First-principles data

r2SCAN gives tetragonal InPd₂Ho₂ (P4/mbm, tetragonal) a formation energy per atom of -0.96 eV atom⁻¹. r2SCAN gives tetragonal Mn₅Te₄ (I4/m, tetragonal) (spin-polarized, FM) a formation energy per atom of -0.37 eV atom⁻¹. HSE06 gives tetragonal AlSc₃ (I4/mmm, tetragonal) a formation energy per atom of -0.25 eV atom⁻¹. r2SCAN gives triclinic ZnMnP₇ (P1, triclinic) a formation energy per atom of -0.20 eV atom⁻¹. r2SCAN gives tetragonal Ir₅WV₄ (P4/mmm, tetragonal) a formation energy per atom of -0.50 eV atom⁻¹. r²SCAN+U predicts that Hg2VF8 (C2/m) has a formation energy per atom of -2.26 eV atom⁻¹. r2SCAN gives hexagonal Al₅Ba₅Ge (P6̄m2, hexagonal) a formation energy per atom of -0.38 eV atom⁻¹. r2SCAN gives Ba7Nb3O15 (P1) a formation energy per atom of -3.05 eV atom⁻¹. r²SCAN+rVV10 gives C33H33Fe3MoO3P3 (R3) a formation energy per atom of -0.05 eV atom⁻¹. r2SCAN predicts that BaMgZnV2O8 (Iba2) has a formation energy per atom of -2.73 eV atom⁻¹. r²SCANh gives tetragonal GaMg₂AgTe₄ (I4̄2m, tetragonal) a formation energy per atom of -0.73 eV atom⁻¹. BEEF-vdW predicts that monoclinic antimony pentoxide (Sb₂O₅) (C2/c, monoclinic) has a formation energy per atom of -1.18 eV atom⁻¹. Measurements on it find a formation enthalpy of -232 kcal/mol (298 K). PET-OMat-S (machine-learned potential) predicts that orthorhombic CuTiSc (Cmmm, orthorhombic) has a formation energy per atom of -0.05 eV atom⁻¹. r2SCAN predicts that triclinic Zn₃Au₂Cu₆ (P1̄, triclinic) has a formation energy per atom of -0.02 eV atom⁻¹. r2SCAN predicts that tetragonal Rh₄Y₃B₄C₃ (I4/mmm, tetragonal) has a formation energy per atom of -0.65 eV atom⁻¹. r2SCAN predicts that triclinic Bi₅NaO₈ (P1̄, triclinic) has a formation energy per atom of -1.33 eV atom⁻¹. PBE+U gives K2V2Al2O7 (Cm) a formation energy per atom of -2.56 eV atom⁻¹. MS1 predicts that tetragonal AgTiZr₂ (P4/mmm, tetragonal) has a formation energy per atom of -0.11 eV atom⁻¹. r2SCAN gives PdAu2 (P-3m1) a formation energy per atom of -0.06 eV atom⁻¹. PBEsol gives orthorhombic Co₅Pt₆Si (Cmmm, orthorhombic) a formation energy per atom of -0.18 eV atom⁻¹. r²SCAN+rVV10 predicts that triclinic C₉H₁₁ClFNPd (P1̄, triclinic) has a formation energy per atom of -0.18 eV atom⁻¹. r²SCAN+rVV10 predicts that orthorhombic magnesium germanium nitride (Pna2₁, orthorhombic) has a formation energy per atom of -0.79 eV atom⁻¹. PET-MAD-S 1.6 (machine-learned potential) predicts that tetragonal ZnBeS₂ (I4̄2d, tetragonal) has a formation energy per atom of -1.14 eV atom⁻¹. HSE06 gives orthorhombic BiSc₄Te₃ (Pmmm, orthorhombic) (remark: doubtful: it includes the strain energy of another functional's geometry) a formation energy per atom of -1.15 eV atom⁻¹.